Q: What does r²SCAN + SOC give for CuHg2BSe4 (space group I-4) (remark: The undoped crystal's own electrons and holes change the coefficient by 10 μV/K or more up to 10¹⁹ per cm³ at 300 K, up to 10²⁰ at 600 K and up to 10²⁰ at 900 K, and the second set's often at heavier doping and lower temperature too. Those values, of which some even have their sign reversed, hang on the gap, and on giving electrons and holes the same relaxation time. r2SCAN usually makes a gap too narrow)?
A: The undoped Seebeck coefficient (300 K) is -87 μV/K, the undoped Seebeck coefficient (600 K) is -78 μV/K and the undoped Seebeck coefficient (900 K) is -90 μV/K.

Task: estimate the r²SCAN + SOC result for YBiO4 (space group P21/c) (remark: The undoped crystal's own electrons and holes change the coefficient by 10 μV/K or more up to 10¹⁸ per cm³ at 900 K, and the second set's often at heavier doping and lower temperature too. Those values hang on the gap, and on giving electrons and holes the same relaxation time. r2SCAN usually makes a gap too narrow. HSE06 gives these bands a gap of 2.29 eV; The holes are so heavy that they may hop rather than move in bands, which the calculation assumes).
Answer: undoped Seebeck coefficient (best conducting, 900 K) -642 μV/K, undoped Seebeck coefficient (second, 900 K) -734 μV/K and undoped Seebeck coefficient (third, 900 K) -735 μV/K

Task: estimate the HSE06 + SOC result for 1T-HfTe2 (space group P-3m1).
Answer: undoped Seebeck coefficient (300 K) -23 μV/K, undoped Seebeck coefficient (600 K) -36 μV/K and undoped Seebeck coefficient (900 K) -41 μV/K

Q: What does r²SCAN + SOC give for RhSiTe (space group P21/c) (remark: The undoped crystal's own electrons and holes change the coefficient by 10 μV/K or more up to 10¹⁸ per cm³ at 600 K and up to 10¹⁹ at 900 K, and the second set's often at heavier doping and lower temperature too. Those values hang on the gap, and on giving electrons and holes the same relaxation time. r2SCAN usually makes a gap too narrow. HSE06 gives these bands a gap of 0.95 eV)?
A: The undoped Seebeck coefficient (600 K) is 121 μV/K and the undoped Seebeck coefficient (900 K) is 93 μV/K.

Task: estimate the r²SCAN + SOC result for TiS5 (space group Cmcm) (remark: The undoped crystal's own electrons and holes change the coefficient by 10 μV/K or more up to 10¹⁹ per cm³ at 300 K, up to 10¹⁹ at 600 K and up to 10²⁰ at 900 K, and the second set's often at heavier doping and lower temperature too. Those values, of which some even have their sign reversed, hang on the gap, and on giving electrons and holes the same relaxation time. r2SCAN usually makes a gap too narrow. HSE06 gives these bands a gap of 0.06 eV).
Answer: undoped Seebeck coefficient (a, 300 K) -25 μV/K, undoped Seebeck coefficient (a, 600 K) -40 μV/K, undoped Seebeck coefficient (a, 900 K) -39 μV/K, undoped Seebeck coefficient (b, 300 K) 4 μV/K, undoped Seebeck coefficient (b, 600 K) -39 μV/K and undoped Seebeck coefficient (b, 900 K) -176 μV/K

Task: estimate the r²SCAN + SOC result for Cd3ZnO4 (space group Pmn21) (remark: The undoped crystal's own electrons and holes change the coefficient by 10 μV/K or more up to 10¹⁸ per cm³ at 300 K, up to 10¹⁹ at 600 K and up to 10²⁰ at 900 K, and the second set's often at heavier doping and lower temperature too. Those values, of which some even have their sign reversed, hang on the gap, and on giving electrons and holes the same relaxation time. r2SCAN usually makes a gap too narrow. HSE06 gives these bands a gap of 1.29 eV).
Answer: undoped Seebeck coefficient (300 K) -375 μV/K, undoped Seebeck coefficient (600 K) -188 μV/K and undoped Seebeck coefficient (900 K) -139 μV/K

Task: estimate the r²SCAN + SOC result for BiIn3S4 (space group Cc) (remark: The undoped crystal's own electrons and holes change the coefficient by 10 μV/K or more up to 10¹⁸ per cm³ at 600 K and up to 10¹⁹ at 900 K, and the second set's often at heavier doping and lower temperature too. Those values, of which some even have their sign reversed, hang on the gap, and on giving electrons and holes the same relaxation time. r2SCAN usually makes a gap too narrow. HSE06 gives these bands a gap of 1.05 eV).
Answer: undoped Seebeck coefficient (best conducting, 600 K) -579 μV/K, undoped Seebeck coefficient (best conducting, 900 K) -420 μV/K, undoped Seebeck coefficient (second, 600 K) -495 μV/K, undoped Seebeck coefficient (second, 900 K) -380 μV/K, undoped Seebeck coefficient (third, 600 K) -562 μV/K and undoped Seebeck coefficient (third, 900 K) -413 μV/K

Q: What does r²SCAN + SOC give for ZrSnTe (space group P4/nmm) (remark: The undoped crystal's own electrons and holes change the coefficient by 10 μV/K or more up to 10²⁰ per cm³ at 300 K, up to 10²¹ at 600 K and up to 10²¹ at 900 K, and the second set's often at heavier doping and lower temperature too. Those values hang on the overlap, and on giving electrons and holes the same relaxation time. r2SCAN can close a real gap. HSE06 gives these bands no gap)?
A: The undoped Seebeck coefficient (600 K) is 17 μV/K and the undoped Seebeck coefficient (900 K) is 24 μV/K.

Task: estimate the r²SCAN + SOC result for BaNiN3 (space group C2/m) (remark: The undoped crystal's own electrons and holes change the coefficient by 10 μV/K or more up to 10¹⁹ per cm³ at 600 K and up to 10²⁰ at 900 K, and the second set's often at heavier doping and lower temperature too. Those values, of which some even have their sign reversed, hang on the gap, and on giving electrons and holes the same relaxation time. r2SCAN usually makes a gap too narrow. HSE06 gives these bands a gap of 1.66 eV; The holes are so heavy that they may hop rather than move in bands, which the calculation assumes).
Answer: undoped Seebeck coefficient (third, 300 K) -771 μV/K, undoped Seebeck coefficient (third, 600 K) -369 μV/K and undoped Seebeck coefficient (third, 900 K) -139 μV/K

Q: What does HSE06 + SOC give for SrSnS2 (space group P21/c)?
A: The undoped Seebeck coefficient (best conducting, 900 K) is -386 μV/K, the undoped Seebeck coefficient (second, 900 K) is 248 μV/K and the undoped Seebeck coefficient (third, 900 K) is 482 μV/K.

Task: estimate the HSE06 + SOC result for chalcopyrite BeSnAs2 (space group I-42d).
Answer: undoped Seebeck coefficient (a, 600 K) -230 μV/K, undoped Seebeck coefficient (a, 900 K) -160 μV/K, undoped Seebeck coefficient (c, 600 K) 750 μV/K and undoped Seebeck coefficient (c, 900 K) 470 μV/K

Task: estimate the r²SCAN + SOC result for AsSe2 (space group C2/m) (remark: The undoped crystal's own electrons and holes change the coefficient by 10 μV/K or more up to 10¹⁹ per cm³ at 900 K, and the second set's often at heavier doping and lower temperature too. Those values hang on the gap, and on giving electrons and holes the same relaxation time. r2SCAN usually makes a gap too narrow. HSE06 gives these bands a gap of 1.08 eV).
Answer: undoped Seebeck coefficient (600 K) -108 μV/K and undoped Seebeck coefficient (900 K) -43 μV/K

Task: estimate the r²SCAN + SOC result for silver tetrachloropalladate (space group Cmce) (remark: The undoped crystal's own electrons and holes change the coefficient by 10 μV/K or more up to 10¹⁸ per cm³ at 900 K, and the second set's often at heavier doping and lower temperature too. Those values hang on the gap, and on giving electrons and holes the same relaxation time. r2SCAN usually makes a gap too narrow. HSE06 gives these bands a gap of 2.32 eV).
Answer: undoped Seebeck coefficient (600 K) 742 μV/K and undoped Seebeck coefficient (900 K) 585 μV/K

Task: estimate the r²SCAN + SOC result for BaSmCuS3 (space group Cmcm).
Answer: undoped Seebeck coefficient (a, 900 K) -478 μV/K, undoped Seebeck coefficient (b, 900 K) -506 μV/K and undoped Seebeck coefficient (c, 900 K) -333 μV/K

Task: estimate the r²SCAN + SOC result for ZrTi2Pt4Sb4 (space group I-42m) (remark: The undoped crystal's own electrons and holes change the coefficient by 10 μV/K or more up to 10¹⁹ per cm³ at 900 K, and the second set's often at heavier doping and lower temperature too. Those values hang on the gap, and on giving electrons and holes the same relaxation time. HSE06 gives these bands a gap of 1.40 eV).
Answer: undoped Seebeck coefficient (a, 600 K) 274 μV/K, undoped Seebeck coefficient (a, 900 K) 194 μV/K, undoped Seebeck coefficient (c, 600 K) -349 μV/K and undoped Seebeck coefficient (c, 900 K) -212 μV/K

Q: What does HSE06 + SOC give for SrCa2BN3 (space group P4/mmm)?
A: The undoped Seebeck coefficient (600 K) is -229 μV/K and the undoped Seebeck coefficient (900 K) is -147 μV/K.

Task: estimate the r²SCAN + SOC result for CsAuSe3 (space group C2/c) (remark: The undoped crystal's own electrons and holes change the coefficient by 10 μV/K or more up to 10¹⁸ per cm³ at 900 K, and the second set's often at heavier doping and lower temperature too. Those values hang on the gap, and on giving electrons and holes the same relaxation time. r2SCAN usually makes a gap too narrow. HSE06 gives these bands a gap of 1.71 eV).
Answer: undoped Seebeck coefficient (best conducting, 600 K) -484 μV/K, undoped Seebeck coefficient (best conducting, 900 K) -300 μV/K, undoped Seebeck coefficient (second, 600 K) -394 μV/K, undoped Seebeck coefficient (second, 900 K) -265 μV/K, undoped Seebeck coefficient (third, 600 K) 31 μV/K and undoped Seebeck coefficient (third, 900 K) -1 μV/K

Task: estimate the HSE06 + SOC result for Ti3AlC2 (space group P63/mmc).
Answer: undoped Seebeck coefficient (300 K) 8 μV/K, undoped Seebeck coefficient (600 K) 10 μV/K and undoped Seebeck coefficient (900 K) 12 μV/K

Task: estimate the r²SCAN + SOC result for K2CuAs (space group Cmcm) (remark: The undoped crystal's own electrons and holes change the coefficient by 10 μV/K or more up to 10¹⁸ per cm³ at 900 K, and the second set's often at heavier doping and lower temperature too. Those values hang on the gap, and on giving electrons and holes the same relaxation time. r2SCAN usually makes a gap too narrow. HSE06 gives these bands a gap of 1.87 eV).
Answer: undoped Seebeck coefficient (a, 900 K) -728 μV/K, undoped Seebeck coefficient (b, 900 K) -488 μV/K and undoped Seebeck coefficient (c, 900 K) -702 μV/K

Task: estimate the r²SCAN + SOC result for Sr2IrTaO6 (space group C2/m).
Answer: undoped Seebeck coefficient (best conducting, 900 K) -912 μV/K, undoped Seebeck coefficient (second, 900 K) -680 μV/K and undoped Seebeck coefficient (third, 900 K) -664 μV/K

Task: estimate the r²SCAN + SOC result for HgZnSe2 (space group Pmn21) (remark: The undoped crystal's own electrons and holes change the coefficient by 10 μV/K or more up to 10¹⁹ per cm³ at 600 K and up to 10¹⁹ at 900 K, and the second set's often at heavier doping and lower temperature too. Those values, of which some even have their sign reversed, hang on the gap, and on giving electrons and holes the same relaxation time. r2SCAN usually makes a gap too narrow).
Answer: undoped Seebeck coefficient (300 K) -404 μV/K, undoped Seebeck coefficient (600 K) -209 μV/K and undoped Seebeck coefficient (900 K) -147 μV/K

Task: estimate the r²SCAN + SOC result for ScAuGe (space group P63mc) (remark: The undoped crystal's own electrons and holes change the coefficient by 10 μV/K or more up to 10²⁰ per cm³ at 300 K, up to 10²⁰ at 600 K and up to 10²⁰ at 900 K, and the second set's often at heavier doping and lower temperature too. Those values, of which some even have their sign reversed, hang on the overlap, and on giving electrons and holes the same relaxation time. r2SCAN can close a real gap. HSE06 gives these bands no gap).
Answer: undoped Seebeck coefficient (300 K) -6 μV/K, undoped Seebeck coefficient (600 K) 4 μV/K and undoped Seebeck coefficient (900 K) 13 μV/K

Q: What does HSE06 + SOC give for hexagonal Ge2Sb2Te5 (space group P-3m1)?
A: The undoped Seebeck coefficient (a, 300 K) is 129 μV/K and the undoped Seebeck coefficient (c, 600 K) is 298 μV/K.

Task: estimate the r²SCAN + SOC result for AgMg2InSe4 (space group Cm) (remark: The undoped crystal's own electrons and holes change the coefficient by 10 μV/K or more up to 10¹⁸ per cm³ at 600 K and up to 10¹⁹ at 900 K, and the second set's often at heavier doping and lower temperature too. Those values, of which some even have their sign reversed, hang on the gap, and on giving electrons and holes the same relaxation time. r2SCAN usually makes a gap too narrow. HSE06 gives these bands a gap of 1.15 eV).
Answer: undoped Seebeck coefficient (600 K) -328 μV/K and undoped Seebeck coefficient (900 K) -226 μV/K